## tetragonal AlInTiHf [P4mm, no. 99]
LDA results
remark: doubtful: it includes the strain energy of another functional's geometry
ΔE$_{f}$: -0.3 eV per atom